First-principles data

We ran HSE06 with spin–orbit coupling on negative charge carriers (e⁻) in CdZn$_{4}$O$_{5}$ (space group I$\bar{4}$m2) and found that its absolute Seebeck coefficient S(T = 300 K) at doping level N = 1e+18 cm⁻³ is -309 uV/K, its absolute Seebeck coefficient S(T = 300 K) at doping level N = 1e+19 cm⁻³ is -133 uV/K and its absolute Seebeck coefficient S(T = 300 K) at doping level N = 1e+20 cm⁻³ is -36 uV/K.